Calculated properties

Within r2SCAN, Rh2O3(II) is found to have an isochoric specific heat at 298 K of 0.349 J/(g K).
amorphous Zr64Ti36 oxide was studied in r²SCAN+rVV10 (remark: a learned potential made the glass; this method failed its lab check; its conductivities tend to be low), where its Allen-Feldman thermal conductivity at 300 K equals 1.11 W/(m K) and its thermal diffusivity at 300 K equals 0.429 mm²/s.
An Al antisite on the Si site in monoclinic Al2Si2O7 [No. 12] was studied in r²SCAN with HSE06 band edges (remark: The perfect crystal gains by a distortion that a defect or a carrier set off in another calculation, so it is probably unstable at 0 K, and these numbers are for the undistorted form), where its unpaired electrons (charge +2) equals 1, its unpaired electrons (charge +1) equals 0.00, its unpaired electrons (charge 0) equals 1 and its unpaired electrons (charge -1) equals 0.00.
orthorhombic SrIn6Sn5 [No. 71] was studied in r2SCAN, where its interband ε2 (0.5 eV) equals 171, its interband ε2 (0.75 eV) equals 105, its interband ε2 (1 eV) equals 75, its interband ε2 (1.25 eV) equals 55, its interband ε2 (1.5 eV) equals 45 and its interband ε2 (2 eV) equals 31.
triclinic NaTlHg2Cl8 [No. 2] was studied in r²SCAN+rVV10 shifted to the HSE06 gap, where its refractive index at long wavelengths equals 1.94, its electronic permittivity equals 3.77, its refractive index at 589 nm equals 2.02, its birefringence at long wavelengths equals 0.178, its birefringence at 589 nm equals 0.198 and its Abbe number equals 15.
InGa3Se4 [P63mc] was studied in r²SCAN+rVV10 and r²SCAN, where its mean longitudinal polar phonon equals 29 meV.
Within r2SCAN, Y2FeIn8 [P4/mmm] is found to have a largest spin moment within a sphere of 2.56 μB.
Within LDA, a hexagonal UCoSn(10-10) slab [No. 189] (12.0 Å slab) is found to have a net moment of 0.65 μB/atom.
orthorhombic Sc2Ni3Ge4 [No. 64] was studied in r2SCAN, where its density equals 7.00 g/cm³, its energy above competing phases equals 40 meV/atom, its cohesive energy equals 4.77 eV/atom and its states at Fermi level equals 0.52 per eV per atom.
Within r²SCAN+rVV10 shifted to the HSE06 gap, orthorhombic AlSeI [No. 29] is found to have a refractive index at 589 nm (along a) of 2.20, a refractive index at 589 nm (along b) of 2.30 and a refractive index at 589 nm (along c) of 2.25.
Within r2SCAN, monoclinic CeHoEr2N4 [No. 10] is found to have a volume of 14.6 Å³/atom.
hexagonal Ca2CrAl3 [No. 194] was studied in r2SCAN, where its largest spin moment within a sphere equals 3.63 μB and its best other order less best altermagnet equals -66 meV per magnetic atom.